At the MACE-MPA-0 (machine-learned potential) level, Al4Au4ZrHf3 (space group Imm2, #44) shows a unit-cell volume of 440.0 Å³ and a number of formula units Z of 2.
According to MACE-MPA-0 (machine-learned potential), Zn2Rh3 (space group R-3m, #166) has a unit cell volume (hexagonal axes, 15 atoms) of 211.3 Å³.
At the PBEsol level, InSb2Se4Br (space group C2/m, #12) shows a unit-cell volume of 862.4 Å³, a number of atoms in the cell of 32 and a volume per atom of 26.95 Å³.
According to PW91, B20 CoSi has a unit cell volume of 87.84 Å³ and a number of formula units Z of 4.
According to r2SCAN+rVV10, C12H4Sb2Se2 (space group P-1) has a conventional cell volume (40 atoms) of 547.2 Å³ and a volume per atom of 13.68 Å³.
According to PBEsol, Al4NAs2Sb (space group I-4, #82) has a volume of the conventional unit cell of 321.6 Å³ and a number of atoms in the cell of 16.
According to r2SCAN+rVV10, LuOCl (space group R-3m) has a cell volume (hexagonal axes) of 325.3 Å³ and a number of atoms in the cell of 18.
At the vdW-DF2 level, InZn2Rh (space group I-4m2, #119) shows a unit cell volume (8 atoms) of 141.6 Å³ and a volume per atom of 17.70 Å³.
At the PET-OMAD-S (machine-learned potential) level, TiHf3O8 (space group Immm, #71) shows a volume of the unit cell of 284.3 Å³ and a number of atoms in the cell of 24.
At the LDA level, GaAg3 (space group P-6m2, #187) shows a unit cell volume of 63.51 Å³ and a number of atoms in the cell of 4.
According to SevenNet-l3i5 (machine-learned potential), NiAs-type CrTe (space group P63/mmc, #194) has a unit cell volume (Z = 2) of 93.21 Å³.
At the LDA level, 15R-ZnS (space group R3m, #160) shows a cell volume (hexagonal axes, 30 atoms) of 561.2 Å³.